First-principles data

Task: estimate the AM05 result for C15 LuNi<sub>2</sub>.
Answer: density of states within about 0.2 eV of the Fermi level 0.619 states/eV per atom

Q: What does mBEEF give for Nb<sub>2</sub>PtS<sub>4</sub>Se<sub>2</sub> in P3m1, No. 156?
A: The density of states within about 0.2 eV of the Fermi level is 0.481 states/eV per atom.

Q: What does r2SCAN meta-GGA give for AgAu<sub>2</sub>Sn<sub>4</sub> in R-3m, No. 166 (4.5 GPa)?
A: The density of states within about 0.2 eV of the Fermi level is 0.364 states/eV per atom.

Task: estimate the HSE06 hybrid DFT result for Fe<sub>4</sub>RuTi<sub>5</sub> in P4/mmm, No. 123 (uniaxially strained by +2.4% along [110]).
Answer: density of states within about 0.2 eV of the Fermi level 0.114 states/eV per atom

Q: What does r2SCAN+SOC give for GeHf<sub>2</sub> in I4/mcm, No. 140 (+1.6% biaxial strain in (110), no Poisson relaxation) (remark: doubtful)?
A: The density of states within about 0.2 eV of the Fermi level is 0.373 states/eV per atom.

Q: What does DFT-LDA give for CoMoTi in P3m1, No. 156?
A: The density of states within about 0.2 eV of the Fermi level is 1.365 states/eV per atom, the mean Fermi velocity is 2.188 10⁵ m/s, the spin polarisation near the Fermi level is -6.73 % and the largest spin moment on one atom is 0.456 μB.

Task: estimate the r2SCAN meta-GGA result for Hg<sub>2</sub>InY<sub>2</sub> in P4/mbm, No. 127 (-4.5% biaxial strain in (100), no Poisson relaxation).
Answer: density of states within about 0.2 eV of the Fermi level 0.575 states/eV per atom, energy relative to the unstrained cell 58.60 meV/atom and mean in-plane stress, positive in tension -9.163 GPa

Task: estimate the DFT (PBEsol) result for Ba<sub>2</sub>IrO<sub>6</sub>Sr in Fm-3m, No. 225 (remark: doubtful: a missing or small moment may come from starting with too little spin, or none).
Answer: density of states within about 0.2 eV of the Fermi level 0.903 states/eV per atom and largest spin moment on one atom 0.000 μB

Task: estimate the HSE06 hybrid DFT result for CsCl-type AlRh (biaxially strained by -2% in the (111) plane).
Answer: density of states within about 0.2 eV of the Fermi level 0.167 states/eV per atom, mean Fermi velocity 8.022 10⁵ m/s, energy relative to the unstrained cell 13.87 meV/atom and mean in-plane stress, positive in tension -8.848 GPa

Task: estimate the DFT-LDA result for Ga<sub>3</sub>Sr in R-3m, No. 166.
Answer: density of states within about 0.2 eV of the Fermi level 0.340 states/eV per atom and mean Fermi velocity 7.707 10⁵ m/s

Task: estimate the r2SCAN+rVV10 result for AlCo<sub>4</sub>GeIn<sub>2</sub> in Pmmm, No. 47 (biaxially strained by +1.5% in the (001) plane).
Answer: density of states within about 0.2 eV of the Fermi level 0.424 states/eV per atom, spin polarisation near the Fermi level -1.01 %, largest spin moment on one atom 0.935 μB, energy relative to the unstrained cell 5.370 meV/atom and mean in-plane stress, positive in tension 4.047 GPa

Q: What does r2SCAN meta-GGA give for Ba4PtAg in C2/m?
A: The density of states within about 0.2 eV of the Fermi level is 0.748 states/eV per atom.